First-principles data

Task: estimate the GGA-PBEsol result for trigonal TlGa2Al3As6 (P3m1).
Answer: unit cell volume (12 atoms) 287.5 Å³

Q: What does r2SCAN meta-GGA give for cubic NaMgRhH6 (F-43m)?
A: The unit-cell volume (Z = 4) is 313.9 Å³.

Task: estimate the N12 result for trigonal BaIrAlO6 (P-31c).
Answer: cell volume 253.1 Å³ and number of formula units Z 2

Q: What does r2SCAN+rVV10 give for triclinic Ba2YAlSe5 (P-1)?
A: The volume of the unit cell is 524.9 Å³ and the number of formula units Z is 2.

Q: What does PET-OMat-S (machine-learned potential) give for trigonal Hf4Al2CN (P-3m1)?
A: The cell volume is 130.2 Å³ and the number of atoms in the cell is 8.

Task: estimate the r2SCAN+rVV10 result for KC8Br (P21/m).
Answer: unit cell volume 281.8 Å³ and number of formula units Z 2

Task: estimate the BEEF-vdW result for TiTcGe (P-62m).
Answer: volume of the unit cell (Z = 3) 136.9 Å³

Q: What does MACE-MPA-0 (machine-learned potential) give for cubic calcium zirconate (Pm-3m)?
A: The unit-cell volume (Z = 1) is 72.03 Å³.

Q: What does GGA-PBE give for cubic MnFeNi6 (Fm-3m)?
A: The volume of the unit cell is 360.1 Å³, the number of formula units Z is 4 and the volume per atom is 11.25 Å³.

Task: estimate the r2SCAN meta-GGA result for monoclinic MgNiIr2 (Cm).
Answer: volume of the unit cell 110.1 Å³ and number of atoms in the cell 8

Task: estimate the PET-OMat-S+D3(BJ) (machine-learned potential) result for 6H-cadmium iodide (P-3m1).
Answer: cell volume (Z = 3) 321.6 Å³ and volume per atom 35.73 Å³

Q: What does GGA-PBEsol give for Sc2AlBN4 (Pm)?
A: The unit-cell volume (Z = 1) is 78.58 Å³ and the volume per atom is 9.822 Å³.